formula, space group, theory, result
Cs₂PO₃F, Pnma, r2SCAN, rms displacement along one axis at 0 K (Cs) 0.049 Å; rms displacement along one axis at 0 K (P) 0.050 Å; rms displacement along one axis at 0 K (O) 0.077 Å; rms displacement along one axis at 0 K (F) 0.083 Å
NaMgF3, Pnma, r2SCAN, rms displacement along one axis at 0 K (Na) 0.067 Å; rms displacement along one axis at 0 K (Mg) 0.049 Å; rms displacement along one axis at 0 K (F) 0.063 Å
stannite Ag₂ZnSnTe₄, -, r2SCAN+rVV10, rms displacement along one axis at 0 K (Ag) 0.054 Å; rms displacement along one axis at 0 K (Zn) 0.053 Å; rms displacement along one axis at 0 K (Sn) 0.041 Å; rms displacement along one axis at 0 K (Te) 0.043 Å
CoCO3, R-3c, r2SCAN+U, rms displacement along one axis at 0 K (Co) 0.040 Å; rms displacement along one axis at 0 K (C) 0.048 Å; rms displacement along one axis at 0 K (O) 0.055 Å